First-principles data

DFT-r2SCAN run on Ba2CuPd6Sb [C2/m, No. 12] finished: energy above the convex hull = 75 meV/atom, atomization energy per atom = 4.03 eV per atom, DOS at EF = 0.34 per eV per atom, bare Sommerfeld coefficient = 8.0 mJ/(mol K²), mass per unit volume = 8.11 g cm⁻³, formation energy with SOC = -0.510 eV per atom
PBEsol+DMFT run on NiTeTl [C2/m, No. 12], lattice parameters set to NiTlSe values finished: electronic specific heat coefficient Cel/T = 2.637 mJ/(mol K²)
DFT-r2SCAN run on BaCu2Ni [R3m, No. 160] finished: energy above the convex hull = 16 meV/atom, atomization energy per atom = 3.63 eV per atom, DOS at EF = 0.54 per eV per atom, bare Sommerfeld coefficient = 5.12 mJ/(mol K²), mass per unit volume = 6.54 g cm⁻³
DFT-r2SCAN run on AlNaP3Sr2 [C2/m, No. 12] finished: vibrational entropy at 50 K = 21.7 J/(mol K), vibrational entropy at 100 K = 72.1 J/(mol K), vibrational entropy at 200 K = 158.2 J/(mol K), vibrational entropy at 298 K = 219.1 J/(mol K), vibrational entropy at 600 K = 335.3 J/(mol K), vibrational entropy at 1000 K = 423.5 J/(mol K)
DFT-r2SCAN run on MnRuSn4 [I4/mcm, No. 140] finished: energy above the convex hull = 0.0 meV/atom, atomization energy per atom = 3.90 eV per atom, DOS at EF = 0.11 per eV per atom, bare Sommerfeld coefficient = 1.56 mJ/(mol K²), mass per unit volume = 8.41 g cm⁻³, formation energy with SOC = -0.134 eV per atom
r2SCAN+U run on Ce2O10U3 [P-1, No. 2] finished: energy above the convex hull = 6 meV/atom, DOS at EF = 0.43 per eV per atom, bare Sommerfeld coefficient = 15.3 mJ/(mol K²), mass per unit volume = 9.37 g cm⁻³, N(EF) with SOC = 0.47 per eV per atom
PBEsol+DMFT run on AlPd2Pt [P4/mmm, No. 123] finished: electronic specific heat coefficient Cel/T = 5.468 mJ/(mol K²)
DFT-r2SCAN run on CsCl-type ruthenium monosilicide (RuSi) [Pm-3m, No. 221] finished: isochoric molar heat capacity at 50 K = 4.8 J/(mol K), isochoric molar heat capacity at 100 K = 20.0 J/(mol K), isochoric molar heat capacity at 200 K = 37.8 J/(mol K), isochoric molar heat capacity at 298 K = 43.8 J/(mol K), isochoric molar heat capacity at 600 K = 48.2 J/(mol K), isochoric molar heat capacity at 1000 K = 49.2 J/(mol K)